First-principles data

According to r2SCAN, SrNiPdGe2 in No. 119 has a hull distance of 33 meV per atom, a cohesive energy (E_coh) of 4.26 eV/atom, a total DOS at the Fermi energy of 0.59 per eV per atom, a band value of the electronic specific heat coefficient of 6.95 mJ/(mol K²) and a crystal density of 7.00 g/cc.
According to r2SCAN, Ca2LaSnO in P4/mmm has a hull distance of 82 meV per atom, a cohesive energy (E_coh) of 4.53 eV/atom, a total DOS at the Fermi energy of 0.58 per eV per atom, a band value of the electronic specific heat coefficient of 6.90 mJ/(mol K²), a crystal density of 4.94 g/cc and a heat of formation with spin-orbit effects included of -1.688 eV/atom.
According to r2SCAN, Yb2MgReO6 in No. 14 has a hull distance of 29 meV per atom, a cohesive energy (E_coh) of 5.87 eV/atom, a total DOS at the Fermi energy of 0.61 per eV per atom, a band value of the electronic specific heat coefficient of 14.3 mJ/(mol K²), a crystal density of 9.50 g/cc and a heat of formation with spin-orbit effects included of -2.847 eV/atom.
At the r2SCAN+U level, Co3AlO6 in No. 12 shows a hull distance of 109 meV per atom, a total DOS at the Fermi energy of 0.13 per eV per atom, a band value of the electronic specific heat coefficient of 3.0 mJ/(mol K²) and a crystal density of 5.12 g/cc.
At the r2SCAN level, Zr4NbN4 in I4/m shows a hull distance of 56 meV per atom, a cohesive energy (E_coh) of 7.05 eV/atom, a total DOS at the Fermi energy of 0.33 per eV per atom, a band value of the electronic specific heat coefficient of 7.02 mJ/(mol K²) and a crystal density of 7.29 g/cc.
According to r2SCAN, ThSn2 in Cmcm has a hull distance of 0.0 meV per atom, a cohesive energy (E_coh) of 4.74 eV/atom, a total DOS at the Fermi energy of 0.35 per eV per atom, a band value of the electronic specific heat coefficient of 2.49 mJ/(mol K²), a crystal density of 9.09 g/cc and a heat of formation with spin-orbit effects included of -0.591 eV/atom.
According to r2SCAN, Zr2Ni3Ga5 in No. 36 has a hull distance of 19 meV per atom, a cohesive energy (E_coh) of 4.53 eV/atom, a total DOS at the Fermi energy of 0.36 per eV per atom, a band value of the electronic specific heat coefficient of 8.6 mJ/(mol K²) and a crystal density of 7.86 g/cc.
At the r2SCAN level, La2MgNi3P4 in P-4m2 shows a hull distance of 83 meV per atom, a cohesive energy (E_coh) of 4.74 eV/atom, a total DOS at the Fermi energy of 0.30 per eV per atom, a band value of the electronic specific heat coefficient of 7.0 mJ/(mol K²) and a crystal density of 6.05 g/cc.